When sodium barium calcium bromide (Na2BaCaBr6) (R3, rhombohedral) is calculated with r2SCAN+rVV10, the EFG Vzz (Ba) is 4.37 ×10²¹ V/m², the EFG asymmetry parameter η at the Ba site is 0.00, the magnitude of the Ba quadrupole coupling constant is 24.9 MHz, the highest Ba NQR frequency is 12.5 MHz, the EFG Vzz (Ca) is 0.137 ×10²¹ V/m² and the EFG asymmetry parameter η at the Ca site is 0.00.

When AlIn3P3Sb (R3m, rhombohedral) (under +3.38% shear between [0001] and [11-20]) is calculated with PET-OMat-S (machine-learned potential) (remark: without LO-TO splitting), the highest phonon wavenumber at q = 0 (without LO–TO splitting) is 338 cm⁻¹.

When the cubic Rb2SnCl6(100)/rock-salt CdO(100) interface is calculated with r2SCAN+rVV10 with HSE06 band edges, the barrier height for holes going from the film to the substrate is -1.55 eV and the barrier height for electrons going from the substrate to the film is 1.35 eV.

When vanadium replacing cobalt (6-fold site) in hafnium cobalt germanide (Hf4Co7Ge6) (Im-3m, cubic) (V doping level: 14.3%) is calculated with DFT (r2SCAN) (remark: doubtful: the average over energy may be far from the value at the Fermi level itself, and can even change the other way), the N(E) within ~0.4 eV of EF is 0.703 states/eV per atom.

When cadmium technetium bromide (Cd2TcBr8) (C2/m, monoclinic) is calculated with r2SCAN+rVV10, the net magnetization is 0.00 μB/atom.

When InAl intermetallic (P21/m, monoclinic) is calculated with DFT (r2SCAN), the imaginary part of the dielectric constant due to interband transitions at 3 eV is 3.6 and the imaginary part of the dielectric constant due to interband transitions at 5 eV is 0.89.

When LT-TiTbGe is calculated with DFT (r2SCAN) (remark: metallic, and in good metals electrons carry most of the heat), the Pugh's ductility index (B/G) is 1.58, the vl is 4.81 km s⁻¹, the sound velocity vT (shear mode) is 2.82 km s⁻¹, the mean sound velocity vm is 3.12 km s⁻¹, the T_Debye is 336 K and the κ_min is 0.76 W/(m·K).

We ran DFT (r2SCAN) on PdPt2In4 intermetallic (R-3m, rhombohedral) and found that its spectral width of the hyperbolic regime is 0.00 eV and its mean ε2 over 800–2500 nm (interband only, no Drude term) is 40.